As measured, CdCO3 (R-3c) has a formation enthalpy of -750.6 kJ/mol. Within r²SCAN+rVV10, calcite-type CdCO$_3$ is found to have an E$_f$ of -1.5 eV/atom.
Within DFT (PBE), HfZr2TiO8 [Pmm2] (remark: doubtful: it includes the strain energy of another functional's geometry) is found to have an E$_f$ of -3.4 eV/atom.
trigonal SrIBr [P3m1] was studied in r²SCAN+rVV10, where its E$_f$ equals -2.1 eV/atom.
Within r²SCAN+U, BaMnO2 [Pna21] is found to have an E$_f$ of -2.4 eV/atom.
rhombohedral Mg$_3$S$_2$ [R32] was studied in SevenNet-l3i5 (machine-learned potential), where its E$_f$ equals -0.7 eV/atom.
NbReIrGa [F-43m] was studied in r2SCAN meta-GGA, where its E$_f$ equals -0.4 eV/atom.
A15 V$_3$Co was studied in LAK (remark: doubtful: it includes the strain energy of another functional's geometry), where its E$_f$ equals -0.1 eV/atom.
monoclinic La$_2$NpO$_6$ [C2/m] was studied in r2SCAN meta-GGA, where its E$_f$ equals -3.5 eV/atom.
triclinic CdS$_2$O$_7$ [P1] was studied in r²SCANh, where its E$_f$ equals -1.4 eV/atom.
Within r2SCAN meta-GGA, monoclinic Cs$_2$NaPO$_4$ [P2$_1$/m] is found to have an E$_f$ of -2.4 eV/atom.
tetragonal InAl$_2$P$_2$Sb [I$\bar{4}$m2] was studied in DFT (PBE), where its E$_f$ equals -0.3 eV/atom.
Within r2SCAN meta-GGA, orthorhombic MgCoNi [Cmcm] is found to have an E$_f$ of -0.1 eV/atom.